Au2AgCd in P4/mmm was studied in PET-MAD-S 1.6 (machine-learned potential), where its maximum phonon frequency at Γ (simulation cell) equals 146.4 cm⁻¹.
Within PBEsol, K3NaNb4O12 in Im-3m is found to have a maximum phonon frequency at Γ (simulation cell) of 859.4 cm⁻¹.
VFe in C2/c was studied in MACE-MPA-0 (machine-learned potential), where its maximum phonon frequency at Γ (simulation cell) equals 241.3 cm⁻¹.
Within PBEsol, Rb2V2BrCl5 in Amm2 (remark: not the ground state; doubtful: the cells may be in different spin or electronic states, so their differences needn't come from the stated change) is found to have a maximum phonon frequency at Γ (simulation cell) of 313.4 cm⁻¹.
Within r²SCAN, CsLiSnBr2Cl4 in C2 is found to have a maximum phonon frequency at Γ (simulation cell) of 310.1 cm⁻¹ and a mixing enthalpy with respect to P312 CsLiSnCl6 and P312 CsLiSnBr6 of -2.191 meV per atom.
Ga3AlAsP3 in Pmm2 was studied in HSE06, where its maximum phonon frequency at Γ (simulation cell) equals 427.8 cm⁻¹.
Within r²SCAN, In3AlSb2As2 in Pmm2 is found to have a maximum phonon frequency at Γ (simulation cell) of 321.7 cm⁻¹ and a mixing enthalpy with respect to Pmm2 In3AlAs4 and Pmm2 In3AlSb4 of 26.01 meV per atom.
Cd4Hg2Se2TeS3 in C2 was studied in PBEsol (remark: doubtful: it relaxed to a cell whose proportions differ from the given one's by over 8%), where its maximum phonon frequency at Γ (simulation cell) equals 269.2 cm⁻¹ and its mixing enthalpy with respect to Imm2 Cd2HgSeTe2 and Imm2 Cd2HgSeS2 equals 17.01 meV per atom.
Within PBEsol, Mg2CdS3 in Cc is found to have a maximum phonon frequency at Γ (simulation cell) of 345.5 cm⁻¹ and a mixing enthalpy with respect to F-43m CdS and F-43m MgS of -0.867 meV per atom.
Within PBEsol, La3Lu3Bi2O6 in Cm is found to have a maximum phonon frequency at Γ (simulation cell) of 497.2 cm⁻¹ and a mixing enthalpy with respect to C2/m La3BiO3 and C2/m Lu3BiO3 of 32.26 meV per atom.